With r2SCAN, for the best-conducting or the mean polarisation, we obtain for La2BiO2 in I4/mmm, No. 139 an energy of the lowest plasmon for the best-conducting or the mean polarisation of 2.02 eV.

With r2SCAN, we obtain for Sc3Ni6Zn2 in Im-3m, No. 229 a volume of 14.2 Å³/atom.